DFT results

Within r2SCAN, Ag3Mg2SnS6 [C2/m] is found to have an electric field gradient V_zz at Mg of 0.65 ×10²¹ V/m², a quadrupole asymmetry parameter for magnesium of 0.31, a size of the Mg NMR quadrupolar coupling C_Q of 3.11 MHz, a highest zero-field quadrupole resonance frequency of the Mg nuclei of 0.916 MHz and an electric field gradient V_zz at Sn of 0.01 ×10²¹ V/m². Within HSE06, tetragonal PbCdS2 [I-42d] (using the PbZnS2 cell parameters) is found to have a theoretical electronic band gap of 1.9 eV. Sn4SbAsSe2 [P2/m] was studied in r2SCAN+rVV10, where its average QTAIM charge of Sn equals 0.74 e, its average QTAIM charge of Sb equals -0.49 e, its average QTAIM charge of As equals -0.83 e and its average QTAIM charge of Se equals -0.82 e. tetragonal BaMgZnSn2 [I-4m2] was studied in r2SCAN, where its mean atoms-in-molecules (AIM) basin volume for Ba equals 29.1 Å³, its mean atoms-in-molecules (AIM) basin volume for Mg equals 7.9 Å³, its mean atoms-in-molecules (AIM) basin volume for Zn equals 21.6 Å³ and its mean atoms-in-molecules (AIM) basin volume for Sn equals 39.9 Å³. Within HSE06, orthorhombic MgSc6Ir5(0 0 1) [Immm] (20.6 Å thick layer) is found to have a theoretical electronic band gap of 0.0 eV. Holes in tetragonal Cu2MgSnTe4 [I-4] was studied in r2SCAN + spin-orbit coupling (remark: The undoped crystal's own electrons and holes change the coefficient by 10 μV/K or more up to 10¹⁹ per cm³ at 300 K, up to 10²⁰ at 600 K and up to 10²⁰ at 900 K, and the second set's often at heavier doping and lower temperature too. Those values, of which some even have their sign reversed, hang on the gap, and on giving electrons and holes the same relaxation time. r2SCAN usually makes a gap too narrow. HSE06 gives these bands a gap of 0.54 eV), where its S (900 K, doping 1e+18 cm⁻³) equals -38 uV/K, its S (900 K, doping 1e+19 cm⁻³) equals -16 uV/K, its S (900 K, doping 1e+20 cm⁻³) equals 140 uV/K and its S (900 K, doping 1e+21 cm⁻³) equals 105 uV/K. Within r2SCAN+U, triclinic AgCuF5 [P-1] is found to have an E_above_hull of 1 meV per atom and a theoretical density of 4.66 g/cm³. monoclinic vanadyl molybdate (VMoO5) [Cm] (at 300 kelvin) was studied in r2SCAN+U, where its phonon frequency below which 50% of the heat is carried for a grain size of 100 nm equals 92 cm-1 and its phonon frequency below which 90% of the heat is carried for a grain size of 100 nm equals 323 cm-1. Measurements on ZnTe (F-43m) find a band gap of 2.25 eV (zinc blende). zinc telluride (ZnTe) was studied in B3LYP, where its theoretical direct gap E_g^dir equals 2.05 eV. tetragonal TiFe4P2 [P42/mnm] was studied in r2SCAN, where its Ti 3d partial density of states at the Fermi level per eV per Ti atom equals 0.86, its Fe 3d partial density of states at the Fermi level per eV per Fe atom equals 0.75 and its P 3p partial density of states at the Fermi level per eV per P atom equals 0.16. hexagonal LiTl3Mo2O8(11-20) [P63mc] was studied in r2SCAN, where its γ_surf equals 0.3 J/m². Within PET-OMat-S (machine-learned potential), NbTaCN [P31m] is found to have a second-order elastic constant C44 of 155.9 GPa, a VRH Poisson's ratio of 0.266, an isotropic aggregate V_P of 6.782 km s⁻¹, a polycrystalline transverse sound velocity of 3.827 km s⁻¹ and a Debye temperature from elastic constants of 554.0 K. monoclinic PbTi3O7 [P21/m] was studied in HSE06, where its median optical excitation energy equals 7.491 eV. Experiment gives Ca2IrH5 (fluorite-type metal lattice, Fm-3m) a density of 4.8 g/cm³. Ca2IrH5 [I4mm] was studied in HSE06, where its theoretical density equals 4.873 g/cm³, its average nearest-neighbor distance ⟨d_NN⟩ equals 1.893 Å, its a equals 5.038 Å, its lattice parameter c equals 7.450 Å and its ⟨d⟩ from the Ca site to its 10 NNs equals 2.568 Å. Within r2SCAN, orthorhombic Mg2AsN3 [Cmc21] is found to have an average volume per atom of 12 Å3/atom. Within r2SCAN+rVV10, Fe2SeS [P4mm] (at 600 K) is found to have a cubic force at classical thermal amplitudes (% of harmonic) of 30, a percent of heat-carrying phonon scattering due to four-phonon processes of 45 and a percent of lattice heat conduction due to interband phonon tunneling of 4. Within HSE06, pyrite-type osmium ditelluride is found to have a B (HSE06) of 148 GPa, a shear modulus calculated with the HSE06 hybrid functional of 104 GPa and an elastic modulus E at the HSE06 level of 253 GPa. Within r2SCAN+rVV10 shifted to the HSE06 gap, triclinic C12H7BrN2O2S [P-1] is found to have a direct absorption edge (α = 1 μm⁻¹) of 3.37 eV, a theoretical onset energy in excess of the band gap E_g of 0.07 eV, a direct absorption edge (α = 10 μm⁻¹) of 4.43 eV, an absorption coefficient at 589 nm from direct transitions of 0.00 per μm and an ideal solar cell efficiency for a 0.5 μm thick absorber with direct absorption only of 1.1 %. Within r2SCAN+rVV10, Y2B6O10(OH)4·H2O [C2/c] is found to have a mean atoms-in-molecules (AIM) basin volume for Y of 12.3 Å³, a mean atoms-in-molecules (AIM) basin volume for H of 1.5 Å³, a mean atoms-in-molecules (AIM) basin volume for B of 1.3 Å³ and a mean atoms-in-molecules (AIM) basin volume for O of 14.3 Å³. rhombohedral ScIn2CrO6 [R3] (at 600 kelvin) was studied in r2SCAN+U, where its a-axis phonon thermal conductivity κ_ph equals 5.5 W/mK, its b-direction phonon thermal conductivity k_ph equals 5.5 W/mK and its κ_ph ∥ c equals 5.5 W/mK. Within mBEEF, monoclinic CsRbLi2Zn2S4 [C2] is found to have an average electron effective mass of 0.34 mₑ. cubic LiZrCu4 [F-43m] was studied in MS-PBEl, where its N(E) within ~0.2 eV of E_F equals 0.572 states/eV per atom. Within r2SCAN+U, Co2O(AsO4) [Pnnm] is found to have an average volume per atom of 13 Å3/atom. double perovskite Gd2MgIrO6 was studied in r2SCAN, where its oxygen 2p occupation number per atom equals 5.0 and its centre of gravity of the occupied O 2p states with respect to the top of the valence band equals -3.93 eV.